Computed values

At the r2SCAN level, RuPd<sub>2</sub>Pt<sub>8</sub> (space group C2/m, No. 12) shows a formation energy from the elements of 0.0 eV per atom.

According to r2SCAN, Au2ZnGa (space group C2/c) has a DOS(E<sub>F</sub>) of 0.27 per eV per atom.

According to HSE06 with r2SCAN's spin-orbit shift, PtSeS on ZrS2 has a computed E<sub>g</sub>(ZrS<sub>2</sub>) of 1.981 eV and a computed E<sub>g</sub>(PtSeS) of 2.111 eV.

According to r2SCAN, Mg<sub>3</sub>Ir<sub>2</sub>PtIn<sub>3</sub> (space group P-62m, No. 189) has a K<sub>0</sub> of 117 GPa.

At the LDA level, Al on the Si site (site 1 of 2) in HfSiC<sub>2</sub> (space group P6<sub>3</sub>mc, No. 186) (25% Al substitution) shows a computed widest band gap in the vicinity of the Fermi level of 0.395 eV and a computed energy of the lowest unoccupied state relative to the highest occupied state of 0.000 eV.

At the r2SCAN level, Y<sub>2</sub>CBi (space group R-3m, No. 166) shows an interband ε<sub>2</sub> averaged over 800–2500 nm of 20.

At the OFR2 level, Mn2Co4PbSb (space group P4/mmm) shows a total magnetic moment per atom of 1.4 μ_B/atom.

At the r2SCAN shifted to the HSE06 gap level, KAl<sub>3</sub>Ge<sub>2</sub>O<sub>9</sub> (space group P6<sub>3</sub>/mmc, No. 194) shows a direct optical absorption onset E<sub>onset</sub> at 1 μm⁻¹ of 6.08 eV, a computed absorption onset energy minus bandgap of 0.29 eV, a direct optical absorption onset E<sub>onset</sub> at 10 μm⁻¹ of 6.42 eV, a direct absorption coefficient at 589 nm of 0.00 per μm and a η<sub>max</sub> of an ideal 0.5 μm thick solar cell (direct transitions only) of 0.0 %.